Calculated properties

[r2SCAN+rVV10] amorphous Ge-Se-Te (40 at.% Se and 12 at.% Te, balance Ge) (remark: a learned potential made the glass; its conductivities tend to be high): 300 K min. thermal conductivity (Cahill-Pohl) = 0.34 W m⁻¹ K⁻¹, Cahill–Pohl κ_min in the high-temperature limit = 0.34 W m⁻¹ K⁻¹, longitudinal sound velocity v_l = 2.69 km/s, shear-wave velocity V_S = 1.48 km/s
[r2SCAN+rVV10] EuSnP (P4/nmm), neutral Sn vacancy, Sn-rich: unrelaxed E_form = 1.58 eV, ΔM_net = -0.3 μ_B